According to DFT-r2SCAN, yttrium zirconium sulfide (YZr4S8) (space group R-3m, No. 166) has a bulk elastic modulus of 61 GPa.
According to DFT-r2SCAN, intermetallic MnNi2Pd6 (space group C2/m, No. 12) has a bulk elastic modulus of 167 GPa.
At the DFT-r2SCAN level, Cu2GeO3 (space group Cc) shows a bulk elastic modulus of 81 GPa.
At the DFT-PBEsol level, lithium barium selenide (Li2BaSe2) (space group I4/mmm, No. 139) shows a bulk elastic modulus of 41 GPa.
At the DFT-r2SCAN level, YNiBiO (space group P4/nmm) shows a bulk elastic modulus of 78 GPa.
According to DFT-r2SCAN, LaCuAl4Ge2 (space group R-3m) has a bulk elastic modulus of 86 GPa.
According to r2SCAN+rVV10, NH4F (space group P-43m, No. 215) has a bulk elastic modulus of 57 GPa.
At the r2SCAN+rVV10 level, calcium scandium antimonide (CaSc4Sb5) (space group Immm, No. 71) shows a bulk elastic modulus of 64 GPa.